DFT results

[r2SCAN+rVV10] Ag3TeSe2 (C2/m): optical dielectric constant (real part, 633 nm) = 3.7, Im(ε) at 633 nm = 8.3
[PBEsol+DMFT at 600 K with a fixed double counting] Ti2Cr2AlC3 (P63/mmc), double counting: fixed, bands: pbesol, kelvin: 600: percentage of magnetic-ion-derived states at the poorer edge of the DMFT gap Eg, reported as 0 if Eg is zero or set by a wide band = 0.00 %
[HSE] 2H-WS2 (P63/mmc), zinc in an interstitial position (Zn_i) (remark: further charges may be stable): 0–0 transition energy for hole capture starting from charge state 0 = 0.97 eV, Franck–Condon relaxation energy on hole trapping by the 0 charge state = 0.02 eV, PL peak position for radiative hole capture by the 0 charge state = 0.95 eV, PL band width W(300 K) for hole capture by the 0 state = 0.08 eV
[r2SCAN+rVV10] rhombohedral Cs2O(10-14)/NaCl-type LiH(100) junction, fit 2: ideal work of separation (W_sep) = 0.503 J m-2, shortest interatomic distance across the interface = 1.89 Å, interface dipole potential = -1.91 eV
[r²SCAN] NaPtTl2F6 (I4/mmm) (remark: doubtful): unit cell dimension c = 8.979 Å
[r²SCAN] La3Ni2Zn4 (C2/m): free-carrier plasma energy without interband screening = 3.98 eV, lowest of the three principal unscreened plasma energies = 3.44 eV, energy of the lowest-lying plasmon = 12.28 eV, Q_LSP (−ε′/ε″) at 633 nm = 0.50, solar-weighted absorptance of an optically thick sample = 32 %, visible light transmission (VLT) through a 10 nm film = 28 %
[r²SCAN] WRuRhIr (Pmmm): main component Vzz of the EFG tensor at Rh = 1.11 ×10²¹ V/m², η of the EFG at Rh = 0.88
[r²SCAN] Zr2PTe (R3m): modulus of elasticity in shear = 62 GPa, modulus of elasticity = 156 GPa
[GGA-PBEsol] AgCu2InBi2 (P-4m2): E_f = 0.11 eV/atom
[r2SCAN with hybrid band edges] 4H-SiC/a-Ga0.6Zr0.4O1.7 interface (remark: a learned potential made the glass; this method failed a lab check: barrier for electrons): conduction-band offset ΔEc (Ga0.6Zr0.4O1.7 relative to 4H-SiC) = -0.067 eV
[r2SCAN+rVV10] Te-As-Sb glass (29 at.% As and 20 at.% Sb, balance Te) (remark: a learned potential made the glass): mean Born effective charge of arsenic = 0.41 e, mean Born effective charge of antimony = 3.12 e, mean Born effective charge of tellurium = -1.42 e
[r2SCAN+rVV10] Ac(OH)Br2 (P21/m): density-of-states mass of conduction electrons = 0.63 mₑ, CB effective density of states at 300 K = 1.3e+19 cm^-3, E_CB2 − E_CB1 = 0.98 eV, hole effective mass = 1.6 mₑ, m*_DOS,h = 1.9 mₑ, NV (300 K) = 6.7e+19 cm^-3
[GGA-PBEsol] InMoIr2 (P4/mmm) (remark: without LO-TO splitting): highest-frequency Γ mode without LO–TO splitting = 250 cm-1
[r²SCAN] Sr4MgRe2O12 (R-3m): effective mass of electrons = 1.70 mₑ
[r²SCAN] Ta2Ru3Ge (P4/mmm): per-atom electron population of the occupied Ta(5d) states = 3.8, centre of gravity of the occupied Ta 5d states with respect to the Fermi energy = -3.35 eV, per-atom electron population of the occupied Ru(4d) states = 7.4, centre of gravity of the occupied Ru 4d states with respect to the Fermi energy = -3.25 eV, per-atom electron population of the occupied Ge(4s) states = 1.3, centre of gravity of the occupied Ge 4s states with respect to the Fermi energy = -10.31 eV
[r²SCAN] Ge(PO4)(OH) (P21/c): H quadrupolar coupling constant CQ (absolute value) = 0.249 MHz, highest nuclear quadrupole resonance frequency of hydrogen = 0.196 MHz, main component Vzz of the EFG tensor at P = 1.01 ×10²¹ V/m², η of the EFG at P = 0.55